Simulation summary

We ran DFT-r2SCAN on the amorphous La₀.₅Sc₀.₅O₀.₉₁N₀.₃₉–GaN interface (remark: a learned potential made the glass) and found that its gate insulator density ρ_ins is 4.965 g cm⁻³ and its ε∞ of the gate dielectric is 4.933. When amorphous Ga0.7Al0.3O0.91N0.39 on 4H-SiC is calculated with DFT-r2SCAN (remark: a learned potential made the glass), the gate insulator density ρ_ins is 4.354 g cm⁻³ and the ε∞ of the gate dielectric is 3.666. When the amorphous Zr₀.₆Hf₀.₄O₂–GaAs interface is calculated with DFT-r2SCAN (remark: a learned potential made the glass; this method failed its lab check), the gate insulator density ρ_ins is 6.857 g cm⁻³ and the ε∞ of the gate dielectric is 4.459. When amorphous Mg0.9Sc0.1O1.05 on GaN is calculated with DFT-r2SCAN (remark: a learned potential made the glass), the gate insulator density ρ_ins is 2.98 g cm⁻³ and the ε∞ of the gate dielectric is 3.02. When amorphous Si0.8Al0.2O1.9 on GaN is calculated with DFT-r2SCAN (remark: a learned potential made the glass), the gate insulator density ρ_ins is 2.26 g cm⁻³ and the ε∞ of the gate dielectric is 2.17. When the amorphous Hf₀.₈La₀.₂O₁.₉–In₂AsP interface is calculated with DFT-r2SCAN (remark: a learned potential made the glass; this method failed its lab check), the gate insulator density ρ_ins is 8.178 g cm⁻³ and the ε∞ of the gate dielectric is 4.008. When the amorphous Al₀.₅Ti₀.₅O₁.₅N₀.₁₇–monolayer WSe₂ interface is calculated with DFT-r2SCAN (remark: a learned potential made the glass; this method failed its lab check), the gate insulator density ρ_ins is 3.185 g cm⁻³ and the ε∞ of the gate dielectric is 3.924. When amorphous Si0.8Al0.2O0.76N0.76 on Si3Ge is calculated with DFT-r2SCAN (remark: a learned potential made the glass; this method failed its lab check), the gate insulator density ρ_ins is 2.576 g cm⁻³ and the ε∞ of the gate dielectric is 2.961. We ran DFT-r2SCAN on the amorphous MgO₀.₇₃N₀.₁₈–4H-SiC interface (remark: a learned potential made the glass) and found that its gate insulator density ρ_ins is 2.82 g cm⁻³ and its ε∞ of the gate dielectric is 3.38. When amorphous Al2Zn2O5 on GaN is calculated with DFT-r2SCAN (remark: a learned potential made the glass), the gate insulator density ρ_ins is 3.77 g cm⁻³ and the ε∞ of the gate dielectric is 2.98. We ran DFT-r2SCAN on amorphous B0.8Ta0.2O1.7 on GaN (remark: a learned potential made the glass) and found that its gate insulator density ρ_ins is 3.097 g cm⁻³ and its ε∞ of the gate dielectric is 2.491.